Simulation summary

Cl1 I5 Ir1 P3 Rh2 (Cm, monoclinic) by HISS (remark: doubtful: it includes the strain energy of another functional's geometry) => mixing energy relative to Rh3P3I5Cl and Ir3P3I5Cl in the P31m structure -2.112 meV/atom